- C8H12HgN2S2 in #15: r2SCAN+rVV10 second-order elastic constant C11 20.7 GPa, second-order elastic constant C12 11.2 GPa, second-order elastic constant C13 16.9 GPa, second-order elastic constant C22 31.4 GPa, second-order elastic constant C23 7.7 GPa, second-order elastic constant C33 23.3 GPa
- InTaF6 in #1: r2SCAN shifted to the HSE06 gap direct-transition absorption onset at α = 1 × 10⁴ cm⁻¹ 4.90 eV, theoretical excess of the optical onset over the energy gap 0.06 eV, direct-transition absorption onset at α = 10 × 10⁴ cm⁻¹ 5.12 eV, direct optical absorption coefficient α at λ = 589 nm 0.00 per μm, limiting efficiency of a 0.5-micrometre-thick solar cell based on the direct absorption spectrum 0.0 %